DFT results

[r²SCAN+U] CrCs₂IF₆ (I4/mmm): size of the spin moment per chromium atom with spin-orbit interaction included = 2.37 μ_B, total spin magnetic moment with spin-orbit coupling = 3.00 μB per formula unit